Computed values

r2SCAN+U run on MnTiO3 (Cmcm, no. 63) finished: mean phonon frequency ⟨ω⟩ for Mn atoms = 198 cm^-1, mean phonon frequency ⟨ω⟩ for Ti atoms = 361 cm^-1, mean phonon frequency ⟨ω⟩ for O atoms = 416 cm^-1
DFT-r2SCAN run on M-EuTaO4 finished: mean phonon frequency ⟨ω⟩ for Eu atoms = 141 cm^-1, mean phonon frequency ⟨ω⟩ for Ta atoms = 181 cm^-1, mean phonon frequency ⟨ω⟩ for O atoms = 444 cm^-1
r2SCAN+U run on Ti2V2O7 (P1, no. 1) finished: mean phonon frequency ⟨ω⟩ for Ti atoms = 346 cm^-1, mean phonon frequency ⟨ω⟩ for V atoms = 287 cm^-1, mean phonon frequency ⟨ω⟩ for O atoms = 426 cm^-1
DFT-r2SCAN run on full-Heusler Ru2HfSn finished: DOS-weighted average phonon frequency ωav = 168 cm^-1, Debye temperature from the mean phonon frequency = 322 K, largest frequency gap in the phonon band structure = 0 cm^-1, vibrational energy at 0 K = 31.2 meV per atom, isochoric specific heat capacity (298 K) = 0.189 J/(g K)